DFT results

Compound; Symmetry; Functional; Result
tetragonal BaSb7O9; P4/mmm; r²SCAN; "unit-cell volume 275.6 Å³; number of atoms in the cell 17"
Na6PdCl8; Fm-3m; r²SCAN; volume of the conventional unit cell (Z = 4) 1385 Å³
trigonal GaAuTe2; P-3m1; optB88-vdW; "cell volume (4 atoms) 106.4 Å³; volume per atom 26.59 Å³"
tetragonal SnZnCuIr; I-4m2; r²SCAN; unit-cell volume (8 atoms) 119.7 Å³
monoclinic WErO4Cl; C2/m; r²SCAN; "unit cell volume 474.9 Å³; number of formula units Z 4; volume per atom 16.96 Å³"
rhombohedral CdNiF6; R-3; r²SCAN; "volume of the conventional unit cell (hexagonal axes) 293.0 Å³; number of formula units Z 3"
triclinic CuScLu2O6; P-1; GGA-PBEsol; "cell volume V 116.6 Å³; number of formula units Z 1"
orthorhombic CdCaAsI; Pmm2; PET-OMat-S+D3(BJ) (machine-learned potential); "unit-cell volume 150.0 Å³; number of atoms in the cell 4"
rhombohedral MoV6; R-3; r²SCAN+SOC; "unit-cell volume (hexagonal axes) 285.2 Å³; number of formula units Z 3"
CaCu5-type Ni5La; P6/mmm; DFT-LDA; volume of the conventional unit cell (Z = 1) 79.74 Å³
monoclinic Zn13Ni; C2/m; GGA-PBEsol; "unit-cell volume (28 atoms) 383.5 Å³; volume per atom 13.70 Å³"
monoclinic CoBi2O5; C2/c; r²SCAN+U; "unit cell volume 988.2 Å³; number of formula units Z 8"